First-principles data

Compound; Symmetry; System; Functional; Result
Te8S; C2; -; DFT (r2SCAN); volume 35 Å^3/atom
LiLa2OsO6; #14; (010) slab, top layer O, then O; DFT (r2SCAN); magnetic moment within the atomic spheres of the uppermost Os atoms 1.18 μB